Calculated properties

- tetragonal HfGa2Al3 [P-4m2]: HISS unit-cell volume 106.8 Å³, number of formula units Z 1
- monoclinic CrV2F6 [P21/c]: r2SCAN+U+rVV10 unit-cell volume (Z = 2) 222.7 Å³
- trigonal Zn2InSb2 [P-3m1]: PET-OMAD-S (machine-learned potential) unit-cell volume 120.5 Å³, number of atoms in the cell 5
- rhombohedral In(OH)3 [R-3]: r2SCAN+rVV10 unit-cell volume (hexagonal axes, 84 atoms) 751.8 Å³